Computed values

Calculations on VWCu2 (space group No. 65) with DFT-HSE06 yield a unit-cell volume (Z = 2) of 105.5 Å³ and a volume per atom of 13.19 Å³.
With DFT-HSE06, we obtain for BaSeBr (space group No. 71) a unit cell volume of 445.7 Å³ and a number of formula units Z of 4.
With PET-OMat-S (machine-learned potential), we obtain for La4NiGa3 (space group No. 25) a conventional cell volume of 212.7 Å³, a number of formula units Z of 1 and a volume per atom of 26.59 Å³.
With DFT-r2SCAN, we obtain for Fe8Co2Si (space group No. 12) a cell volume V of 252.3 Å³ and a number of atoms in the cell of 22.